Calculated properties

We ran r2SCAN+rVV10 on Rb10Se4S in I4/m and found that its energy separation ΔE to the next valence band is 0.00 eV. When K2PtS2 (potassium platinum sulfide) in Immm is calculated with DFT (r2SCAN), the K phonon band center is 117 cm^-1, the Pt phonon band center is 116 cm^-1 and the S phonon band center is 246 cm^-1. We ran DFT (PBEsol) on Ag at the Cu position (site 2 of 5) in Y2Cu7Al intermetallic in P-4m2 (site fraction 1/28) and found that its near-Fermi-level density of states (DOS, window half-width ≈ 0.4 eV) is 0.523 states/eV per atom. We ran HSE06 + SOC on holes in CsAlSiO4 in Pna21 and found that its peak thermoelectric power factor per relaxation time at 300 K is 20 ×10¹⁰ W/(m K² s), its peak thermoelectric power factor per relaxation time at 600 K is 26 ×10¹⁰ W/(m K² s) and its peak thermoelectric power factor per relaxation time at 900 K is 27 ×10¹⁰ W/(m K² s). When Se at the O position (site 6 of 6) in Pb2HfTiO6 (lead hafnium titanium oxide) in P-1 (site fraction 1/24) is calculated with DFT (PBEsol) (remark: doubtful: it relaxed to a cell whose proportions differ from the given one's by over 8%), the theoretical widest gap in the density of states around EF is 2.251 eV and the theoretical HOMO-LUMO energy gap ΔEHL is 2.251 eV. We ran DFT (PBEsol) on InGaPBi in P3m1 and found that its modulus of rigidity (Hill average) is 23.96 GPa, its VRH-averaged elastic modulus E is 62.27 GPa, its C11 is 86.79 GPa, its C12 is 40.64 GPa, its C13 is 25.90 GPa and its C33 is 108.3 GPa. When zirconium monoxide in P4/nmm is calculated with DFT (PBEsol) (remark: without LO-TO splitting), the highest-frequency Γ mode without LO–TO splitting is 489 cm^-1. When an Ar(100)/SmSF(001) junction is calculated with r2SCAN+rVV10, the work per unit area to separate the interface into two free surfaces is 0.120 J/m², the closest atomic contact across the interface is 3.66 angstrom and the interfacial dipole is -0.340 eV. When CuNbO3 in P21/c is calculated with MACE-MPA-0+D3(BJ) (machine-learned potential), the incompressibility is 158 GPa. We ran r2SCAN+SOC on Ti2ZnCdMg4 in P4/mmm (1 + 1 superlattice) (remark: not the ground state) and found that its net magnetization is 0.40 μB/atom. When Er5Mo2O12 (erbium molybdenum oxide) in C2 is calculated with r2SCAN+U (remark: 4f levels left out), the energy above the convex hull is 0.0 meV per atom, the density is 8.32 g cm⁻³ and the net non-4f magnetic moment is 0.00 μB per formula unit. We ran r2SCAN with HSE06 band edges on a S-site vacancy in RbCu2VS4 (rubidium copper vanadium sulfide) in Ama2 (4b position, fractional coordinates 0.25, 0.3, 0.51) (remark: further charges may be stable) and found that its charge-state transition level (1+/0) referenced to the VBM is 1.17 eV and its charge-state transition level (1+/0) under the CBM is 0.97 eV. We ran PBEsol+DMFT on the (11-20) surface of Hf2ZrNbN4 in R-3m (7.9 Å film) and found that its maximum PM-phase persistent d-shell moment is 0.205 μB, its largest instantaneous d-electron local moment is 1.663 μB and its mass enhancement factor is 1.058. When the tau-Ni21B6Sb2(111) surface is calculated with RPBE, the ΔE_H (RPBE) is -0.47 eV, the ΔE_OH* (RPBE) is 0.26 eV and the E_ads(H) − E_ads(OH) (RPBE) is -0.73 eV. When the (10-14) facet of RbLaS2 (rubidium lanthanum sulfide) in R-3m is calculated with DFT (r2SCAN), the surface formation energy is 0.38 J/m². We ran r2SCAN + SOC on valence-band holes in Ba3GeS5 in Pnma and found that its peak thermoelectric power factor per relaxation time at 300 K is 8.7 ×10¹⁰ W/(m K² s), its peak thermoelectric power factor per relaxation time at 600 K is 12 ×10¹⁰ W/(m K² s) and its peak thermoelectric power factor per relaxation time at 900 K is 13 ×10¹⁰ W/(m K² s). We ran GFN1-xTB (tight binding) on BeCu2I4 (beryllium copper iodide) in I-42m and found that its θD from the mean sound velocity is 179.1 K. When MoIrGa intermetallic in I4mm is calculated with DFT (r2SCAN), the 400–700 nm absorption cross section per volume of a sphere in water in the small-particle limit is 7.8 μm²/μm³ and the 700–1350 nm absorption cross section per volume of a sphere in water in the small-particle limit is 3.4 μm²/μm³. When Li3FeN2 in Ibam is calculated with r2SCAN + SOC, the magnetic anisotropy energy density is 0.0085 MJ/m³ and the magnetic anisotropy ΔE is 0.0029 meV per magnetic atom. When the 121Sb Mössbauer spectrum of Mn3Pd12Sb in P4/mmm is calculated with DFT (r2SCAN), the Sb IS vs. InSb is 0.42 mm/s, the antimony nuclear quadrupole coupling e²Qq is -0.51 mm/s, the antimony electric field gradient (Vzz) is 1.17 ×10²¹ V/m² and the asymmetry parameter η of the Sb EFG tensor is 0.00. We ran DFT (r2SCAN) on Mn4ZnGa3 intermetallic in Pmmm and found that its zinc electric field gradient (Vzz) is -2.79 ×10²¹ V/m², its asymmetry parameter η of the Zn EFG tensor is 0.13, its size of the Zn NMR quadrupolar coupling CQ is 8.24 MHz and its highest pure quadrupole resonance frequency of zinc is 2.46 MHz. We ran DFT (r2SCAN) on Ti6Ge5 (titanium germanide) in Ibam (evaluated at temperature T = 300 K) and found that its frequency ω at which the normalized cumulative κL reaches 50% is 77 cm^-1 and its frequency ω at which the normalized cumulative κL reaches 90% is 192 cm^-1. When P at the S position in titanium disulfide in R-3m (in the growth limit that most favours this defect) is calculated with r2SCAN+rVV10 with HSE06 band edges (remark: further charges may be stable), the formation energy E_f of the defect with charge +3 for a Fermi level at the top of the valence band is 2.20 eV, the formation energy E_f of the defect with charge +1 for a Fermi level at the top of the valence band is 2.45 eV and the formation energy E_f of the defect with charge -1 for a Fermi level at the top of the valence band is 2.67 eV. We ran r2SCAN+U on the (010) surface of TlBa2FeO5 in Cmc21 and found that its valence band maximum below the vacuum level is 4.32 eV.